First-principles data

Within GGA-PBEsol, B2 RhAl (Pm-3m, No. 221) is found to have a mean linear thermal expansivity at 300 K of 8.638 ×10⁻⁶ K⁻¹, a Gruneisen gamma at 300 K of 1.950, a heat capacity at 300 K under constant pressure of 45.44 J/(mol K) and a S(298.15 K) of 49.84 J/(mol K).
Na4Br3Cl (Pm-3m, No. 221) was studied in GGA-PBEsol, where its mean linear thermal expansivity at 300 K equals 40.76 ×10⁻⁶ K⁻¹, its Gruneisen gamma at 300 K equals 1.749, its heat capacity at 300 K under constant pressure equals 206.08 J/(mol K) and its S(298.15 K) equals 332.40 J/(mol K).